rev-vdW-DF2 gives rock-salt NaCl [Fm-3m] a calculated smallest direct band-gap energy E_g,dir of 5.05 eV. When NaCl (Fm-3m) is measured, the band gap is 9.1 eV.
HSE06 predicts that Sn17Ge2 [P1] has a calculated smallest direct band-gap energy E_g,dir of 0.46 eV.
r²SCAN+U gives Y2Co(SO4)2(TeO3)2 [P-1, No. 2] a calculated smallest direct band-gap energy E_g,dir of 3.72 eV and a calculated band gap in the presence of spin-orbit coupling of 3.57 eV.
HSE06 predicts that Sc2O2(SO3) [P21/c, No. 14] has a calculated smallest direct band-gap energy E_g,dir of 5.92 eV.
HSE06 predicts that MgPa8S17 [C2/m, No. 12] has a calculated smallest direct band-gap energy E_g,dir of 1.61 eV.
HSE06 gives ThSiO4 [I41/amd] a calculated smallest direct band-gap energy E_g,dir of 7.01 eV, a calculated band gap in the presence of spin-orbit coupling of 6.92 eV and a calculated direct band gap with SOC of 7.02 eV.
GW (G₀W₀@r²SCAN) predicts that Tl3NbSe4 [I-43m, No. 217] has a calculated smallest direct band-gap energy E_g,dir of 2.91 eV, a QP weight at the VBM of 0.76, a Z factor at the conduction band edge of 0.74, a calculated band gap in the presence of spin-orbit coupling of 2.59 eV and a calculated direct band gap with SOC of 2.70 eV.
HSE06 gives molybdenum sulfoselenide (MoSeS) [P-3m1, No. 164] a calculated smallest direct band-gap energy E_g,dir of 1.99 eV.
r2SCAN predicts that SrAgF6 [P-1, No. 2] has a calculated smallest direct band-gap energy E_g,dir of 0.74 eV.
HSE06 predicts that CsDyCdSe3 [Cmcm, No. 63] (remark: 4f levels left out) has a calculated smallest direct band-gap energy E_g,dir of 3.12 eV. Experiment gives it a band gap of 2.51 eV (single crystal, (001) face).
HSE06 gives BiNi2ScO6 [R3, No. 146] a calculated smallest direct band-gap energy E_g,dir of 2.52 eV and a calculated band gap in the presence of spin-orbit coupling of 2.42 eV.
HSE06 predicts that Ni2Ge3O8 [C2/m, No. 12] has a calculated smallest direct band-gap energy E_g,dir of 4.19 eV.
HSE06 gives C14H11N5 [P-1, No. 2] a calculated smallest direct band-gap energy E_g,dir of 3.75 eV and a calculated band gap in the presence of spin-orbit coupling of 3.69 eV.
HSE06 predicts that Rb2U2SnTe6 [C2/m, No. 12] has a calculated smallest direct band-gap energy E_g,dir of 1.42 eV.
HSE06 predicts that paraelectric SbSI [Pnma] has a calculated smallest direct band-gap energy E_g,dir of 2.51 eV. In experiments on it, the smallest direct gap is 1.88 eV (paraelectric, along c, 298 K, E parallel to c, absorption edge).
HSE06 predicts that K2Cd3Br8 [C2/m] has a calculated smallest direct band-gap energy E_g,dir of 4.19 eV and a calculated band gap in the presence of spin-orbit coupling of 4.08 eV.